Calculations on hafnium oxide (001) [P42/nmc] on a molybdenum mononitride (10-10) [P63mc] substrate with r2SCAN+rVV10 (remark: an idealized interface; this method failed its lab check) yield an inverse interface capacitance with frozen ions of -0.4 m²/F and an added equivalent oxide thickness with frozen ions of -0.1 Å.